| Crystal | Symmetry | Case | experiment | Functional | Remark | Result |
|---|---|---|---|---|---|---|
| KNa(HNO3)4(NO3)2 | P1 | - | - | HSE06 | - | calculated least direct gap 4.93 eV |
| Ca2CuF6 | Cmce | - | - | HSE06 | - | calculated band gap 5.6 eV |
| Mg4Au | I4/m | - | - | r²SCAN | - | field gradient Vzz (Mg) 0.61 ×10²¹ V/m²; field gradient's asymmetry (Mg) 0.42; quadrupole coupling size (Mg) 2.92 MHz; highest NQR line (Mg) 0.847 MHz |
| Sn6SeTe5 | C2/m | - | - | AM05 | doubtful: it includes the strain energy of another functional's geometry | formation energy -0.3 eV/atom |
| Sr7CaIr2O12 | R32 | - | - | PBEsol+U | - | electronic permittivity 6.38; ionic permittivity 9.87; refractive index 2.53; birefringence 0.131; reflectance below the gap 0.187; electronic polarisability 48.0 Å³ per formula unit |
| AgSc2O2(PO4) | P-1 | - | - | r²SCAN+rVV10 | - | magnetic moment 0.0 μB/atom |
| In2Au4BiSb | Amm2 | superlattice period 1 + 1 | - | HSE06 | - | density of states within about 0.4 eV of the Fermi level 0.326 states/eV per atom |
| Ta7Mo | C2/m | - | - | r²SCAN | - | electrons per atom (filled shells, Ta 5d) 4.0; band centre from the Fermi level (filled shells, Ta 5d) -1.81 eV; electrons per atom (filled shells, Mo 4d) 5.4; band centre from the Fermi level (filled shells, Mo 4d) -1.95 eV |
| Zr3AgZn2 | P4/mmm | - | - | r²SCAN | - | unscreened plasma energy of free electrons 3.22 eV; least unscreened plasma energy over polarisations 2.88 eV; lowest plasmon 14.01 eV; plasmonic quality −ε1/ε2 at 633 nm 0.12; sunlight absorbed by an opaque piece 43 %; daylight through a 10 nm film 24 % |
| non-crystalline Al0.39Hf0.37Nb0.24O1.93 | - | - | - | r²SCAN+rVV10 | a learned potential made the glass | harmonic heat capacity (100 K) 0.148 J/(g K); harmonic heat capacity (150 K) 0.233 J/(g K); harmonic heat capacity (200 K) 0.304 J/(g K); harmonic heat capacity (250 K) 0.359 J/(g K); harmonic heat capacity (300 K) 0.401 J/(g K); harmonic heat capacity (400 K) 0.457 J/(g K) |
| Re on 4H-SiC(0001) | - | - | Re on SiC (6H): Schottky barrier for electrons = 0.8 eV (single crystal, (0001) face, 298 K, n-type, Si-face, XPS) | r²SCAN with HSE06 band edges | this method failed its lab check | electron barrier 1.59 eV; hole barrier 1.55 eV |
| rhombohedral Sb2TeSe2(0001) with a tetragonal Cu2S(102) overlayer | - | - | - | r²SCAN+rVV10 | - | work of separation 0.47 J/m²; shortest distance across 2.66 Å |